Q: What does r²SCANh give for Li2Mo3Se4 in P1?
A: The conventional cell volume (Z = 2) is 335.7 Å³.

Task: estimate the r²SCAN+U result for Li6Mn7O16 in C2/m.
Answer: conventional cell volume (58 atoms) 578.8 Å³ and volume per atom 9.980 Å³

Task: estimate the DFT-LDA result for Sr2SnPbBr8 in C2/m.
Answer: conventional cell volume 759.4 Å³, number of atoms in the cell 24 and volume per atom 31.64 Å³

Q: What does hybrid DFT (HSE06) give for CuAg8 in I4/mmm?
A: The conventional cell volume is 308.3 Å³, the number of atoms in the cell is 18 and the volume per atom is 17.13 Å³.

Q: What does rVV10 give for Al4S4TeSe in Cm?
A: The conventional cell volume is 467.4 Å³ and the number of formula units Z is 2.

Q: What does PET-MAD-S 1.6 (machine-learned potential) give for Zr4MoGe3 in I4/mcm?
A: The conventional cell volume (Z = 4) is 590.9 Å³.

Q: What does DFT (r2SCAN) give for Ba2AuP in R3m?
A: The conventional cell volume (hexagonal axes, 12 atoms) is 442.5 Å³.

Task: estimate the PET-MAD-S 1.6+D3(BJ) (machine-learned potential) result for HfPdSi in Pnma.
Answer: conventional cell volume 189.3 Å³ and number of formula units Z 4